Calculated properties

optB88-vdW run on Ba2ZrSnN4 in #82 finished: E_form = -0.9 eV atom⁻¹
DFT-r2SCAN run on Y3PdLiAg in #139 finished: E_form = -0.4 eV atom⁻¹
DFT-PBEsol run on V2O in P-3m1 finished: E_form = -1.3 eV atom⁻¹ [measured: V2O (phase not stated): formation enthalpy -456 kJ/mol]
DFT-r2SCAN run on Ca2Ni17 in #166 finished: E_form = 0.0 eV atom⁻¹
DFT-r2SCAN run on BaIrIn6 in #71 finished: E_form = -0.4 eV atom⁻¹
DFT-r2SCAN run on YHfPt in #129 finished: E_form = -0.9 eV atom⁻¹
DFT-HSE06 run on Ti4SbN2S in #187 (remark: doubtful: it includes the strain energy of another functional's geometry) finished: E_form = -1.4 eV atom⁻¹
DFT-r2SCAN run on Sc2CoAl4Si2 in #139 finished: E_form = -0.6 eV atom⁻¹
DFT-r2SCAN run on Mn3FeB16 in P2/m finished: E_form = -0.2 eV atom⁻¹
DFT-r2SCAN run on YMg8Pd4 in #139 finished: E_form = -0.5 eV atom⁻¹
AM05 run on GaGeO3 in #162 (remark: doubtful: it includes the strain energy of another functional's geometry) finished: E_form = -1.6 eV atom⁻¹
DFT-r2SCAN run on ordered InP0.5As0.25Sb0.25 in #82 finished: E_form = -0.3 eV atom⁻¹
MACE-MPA-0 (machine-learned potential) run on V6MoFe in #123 finished: E_form = -0.1 eV atom⁻¹
DFT-r2SCAN run on Ga3NPSb in #156 finished: E_form = -0.1 eV atom⁻¹
DFT-r2SCAN run on Y3Mg3Au2Ga in #189 finished: E_form = -0.7 eV atom⁻¹
DFT-PBEsol run on YGe3 in #63 finished: E_form = -0.5 eV atom⁻¹
DFT-r2SCAN run on Sr2La2CoRh in #38, (1,1) superlattice finished: E_form = -0.2 eV atom⁻¹
r2SCAN+rVV10 run on Y8BTe4Se3 in #166 finished: E_form = -1.7 eV atom⁻¹
DFT-r2SCAN run on BaSr3Pd in #221 finished: E_form = -0.3 eV atom⁻¹
DFT-r2SCAN run on La3Ni2Ga3 in #12 finished: E_form = -0.6 eV atom⁻¹
r2SCAN+U run on Ba2Cu2Cm2Ti2O11 in #123 finished: E_form = -2.9 eV atom⁻¹
DFT-r2SCAN run on Ru4CN2O in #10 finished: E_form = 0.5 eV atom⁻¹
DFT-r2SCAN run on Yb2RuH6 in #225 finished: E_form = -0.7 eV atom⁻¹
revPBE run on spinel FeCr2O4 finished: E_form = -1.6 eV atom⁻¹ [measured: formation enthalpy -1444.7 kJ/mol, or -2.139 eV/atom (chromite, 298 K)]